DFT results

## Zn$_5$PtRh$_4$ (P4/mmm, No. 123)
DFT-r2SCAN results
real relative permittivity (n² − k²) at 633 nm: -1.6
imaginary part of the dielectric function at 633 nm: 15

## FeScC$_2$ (P4/nmm, No. 129)
DFT-r2SCAN results
real relative permittivity (n² − k²) at 633 nm: 2.8
imaginary part of the dielectric function at 633 nm: 19